First-principles data

Compound	Symmetry	Method	Calculated bandgap [eV]
Cu2VTe3	P21/m	r²SCAN+rVV10	0.00